DFT results

Formula  Space group  Theory  Remark  Result
Ti6GaSb  Amm2  DFT (r2SCAN)  -  cell volume 273.4 Å³; number of atoms in the cell 16
AgCu2Cl6  P-1  r2SCAN+U+rVV10  -  cell volume 199.8 Å³; number of formula units Z 1
Ge2PbC3  P3m1  MACE-MPA-0 (machine-learned potential)  doubtful: it relaxed to a cell whose proportions differ from the given one's by over 8%  cell volume (6 atoms) 89.39 Å³
NbPtS₂Te₂  P1  rev-vdW-DF2  doubtful: it relaxed to a cell whose proportions differ from the given one's by over 8%  cell volume (6 atoms) 135.0 Å³; volume per atom 22.50 Å³
CaCu5-type LaCo₅  P6/mmm  PW91  -  cell volume 87.12 Å³; number of atoms in the cell 6; volume per atom 14.52 Å³
HfZr₄S₁₀  R3̄m  MACE-MPA-0 (machine-learned potential)  -  cell volume (hexagonal axes) 831.8 Å³; number of formula units Z 3
Na₂CuMnF₆  P2₁/c  DFT (r2SCAN)  -  cell volume (Z = 2) 241.0 Å³; volume per atom 12.05 Å³
La₂O₂Br  R3̄m  r2SCAN+rVV10  -  cell volume (hexagonal axes, Z = 6) 716.4 Å³
Ba3CaZn2N4  Amm2  MACE-MPA-0 (machine-learned potential)  -  cell volume 431.5 Å³; number of formula units Z 2; volume per atom 21.58 Å³
In5PAs4  I-4  PBE+D3(BJ)  -  cell volume 558.9 Å³; number of atoms in the cell 20
AgNO₂  Imm2  DFT-LDA  -  cell volume (Z = 2) 96.02 Å³; volume per atom 12.00 Å³
In₂AlN₃  Cmc2₁  DFT (r2SCAN)  -  cell volume (24 atoms) 327.6 Å³
L12 CuNi₃  -  EAM (force field)  -  cell volume (Z = 1) 45.24 Å³
NaNbO₃  Amm2  PET-MAD-S 1.6 (machine-learned potential)  -  cell volume 124.5 Å³; number of atoms in the cell 10
La₆Ni₆P₁₇  I4̄3m  DFT (r2SCAN)  -  cell volume (Z = 2) 1058 Å³
Li4Ba4Bi3Sb  I4mm  SevenNet-0 (machine-learned potential)  -  cell volume 770.6 Å³; number of formula units Z 2
Ag₂Au₂Sn  P3m1  DFT (PBEsol)  -  cell volume (5 atoms) 100.7 Å³; volume per atom 20.15 Å³
SnGe  I4̄m2  DFT (PBE)  -  cell volume 97.78 Å³; number of formula units Z 2
CdPbSeTe  P3m1  revPBE+D3(BJ)  -  cell volume (Z = 1) 142.4 Å³
Ba₃CaTe₄  P4/mmm  PET-OMat-S (machine-learned potential)  -  cell volume 335.6 Å³; number of formula units Z 1; volume per atom 41.94 Å³
KLi₂P  R3m  B3LYP  -  cell volume (hexagonal axes) 288.3 Å³; number of atoms in the cell 12
SrNi2Sb2  P-4m2  MACE-MPA-0 (machine-learned potential)  -  cell volume (5 atoms) 114.3 Å³; volume per atom 22.87 Å³
Cs2KNiF6  Fm-3m  DFT (PBEsol)  -  cell volume 696.7 Å³; number of atoms in the cell 40
La₂Cu  I4/mcm  HSEsol  -  cell volume (12 atoms) 336.0 Å³
MoTe₂  Cmce  r2SCAN+rVV10  -  cell volume 631.2 Å³; number of formula units Z 8
Ru2In3Pb  Fmmm  MACE-MPA-0 (machine-learned potential)  -  cell volume (Z = 4) 535.5 Å³; volume per atom 22.31 Å³
K₂SnF₆  P3̄1m  PET-MAD-S 1.6 (machine-learned potential)  -  cell volume (Z = 1) 159.3 Å³
BaMgAgGe₂  I4̄m2  DFT (r2SCAN)  -  cell volume 236.3 Å³; number of atoms in the cell 10
defect chalcopyrite HgGa₂S₄  I4̄  DFT (r2SCAN)  -  cell volume 320.3 Å³; number of atoms in the cell 14; volume per atom 22.88 Å³
HgCdSSe  P63mc  DFT (PBEsol)  -  cell volume 213.7 Å³; number of formula units Z 2
NiPt₃Ga  Cmcm  DFT (r2SCAN)  -  cell volume (20 atoms) 281.6 Å³; volume per atom 14.08 Å³
SeOF₂  P2₁/m  vdW-DF3-opt2  -  cell volume 127.9 Å³; number of formula units Z 2